Computed values

r²SCAN predicts that Ti2CrSi6 (C222) has a volume of the conventional unit cell of 237.1 Å³ and a number of formula units Z of 2. r²SCAN gives CrNiSi2 (P21) a unit cell volume (Z = 4) of 187.5 Å³ and a volume per atom of 11.72 Å³. SevenNet-l3i5 (machine-learned potential) gives TiSiO4 (P2) a unit cell volume (18 atoms) of 305.1 Å³. rev-vdW-DF2 predicts that B2NSb (P-3m1) has a unit-cell volume of 46.97 Å³, a number of formula units Z of 1 and a volume per atom of 11.74 Å³. r²SCAN+U gives In2V2O7 (I41md) a cell volume V of 478.7 Å³ and a number of atoms in the cell of 44. r²SCAN predicts that calcite-type AlBO3 (R-3c) has a conventional cell volume (hexagonal axes) of 237.3 Å³, a number of atoms in the cell of 30 and a volume per atom of 7.910 Å³. GGA-PBE predicts that HoNbRu4Ge2 (I4_1/amd) has a conventional cell volume of 497.6 Å³ and a number of atoms in the cell of 32. PET-OMat-S (machine-learned potential) predicts that Zr6Al2BC (R-3m) has a volume of the conventional unit cell (hexagonal axes, Z = 6) of 1144 Å³. r²SCAN+D3(BJ) predicts that InBiTe2 (R-3m) has a volume of the conventional unit cell (hexagonal axes, 12 atoms) of 392.0 Å³. rVV10 gives Bi2Sb2SeSTe4 (P2/m) a conventional cell volume of 325.4 Å³ and a number of formula units Z of 1. HSE gives Cu2AuIn (P4/mmm) a unit cell volume of 62.67 Å³ and a number of atoms in the cell of 4. rVV10 gives Sn2MoSe2Te4 (P3m1) a volume of the unit cell (Z = 1) of 262.1 Å³ and a volume per atom of 29.12 Å³.